Calculated properties

Ba$_{3}$Ru$_{2}$Sn$_{7}$ in Cmmm, no. 65 | r2SCAN meta-GGA | E$_{hull}$ 118 meV atom⁻¹ | crystal binding energy relative to isolated atoms 3.89 eV atom⁻¹ | Fermi-level density of states 0.57 per eV per atom | bare Sommerfeld coefficient 16.2 mJ/(mol K²) | density 6.96 g cm⁻³ | SOC-corrected formation energy -0.427 eV atom⁻¹
AgMnTe$_{4}$ in C2/m, no. 12 | r2SCAN+rVV10 | E$_{hull}$ 45 meV atom⁻¹ | crystal binding energy relative to isolated atoms 2.96 eV atom⁻¹ | Fermi-level density of states 0.38 per eV per atom | bare Sommerfeld coefficient 5.40 mJ/(mol K²) | density 6.82 g cm⁻³ | SOC-corrected formation energy -0.180 eV atom⁻¹